DFT results

Within HSE06, YWN3 (C2/c) (at 2.5 GPa) is found to have a lattice constant a of 10.88 Å, a cell parameter along the b axis of 9.318 Å, a c-axis length of 6.167 Å, a ρ$_{calc}$ of 7.146 g/cm³, an average nearest-neighbour interatomic distance of 1.911 Å and a distance from tungsten to the closest atom in its first coordination shell of 1.770 Å. Within r²SCAN, WNi$_{5}$Pt$_{6}$ (Immm, No. 71) is found to have a net spin magnetic moment including spin–orbit interaction of 1.97 μB per formula unit. Within r²SCAN, ordered Cd$_{0.5}$Hg$_{0.5}$S$_{0.5}$Se$_{0.5}$ (P3m1, No. 156) is found to have a minimum optical phonon frequency ω$_{min}$ at the Γ point (imaginary modes negative) of 16.99 cm-1. Within r²SCAN, Mn$_{2}$FeGe$_{5}$ (P$\bar{4}$n2, No. 118) (at 300 K) (remark: metallic, and in good metals electrons carry most of the heat; the lattice part leaves out scattering by electrons, so may be too high) is found to have a κ$_{ph}$ ∥ a of 2.1 W/m·K, a κ$_{ph}$ ∥ b of 2.1 W/m·K and a lattice thermal conductivity along [001] of 1.6 W/m·K.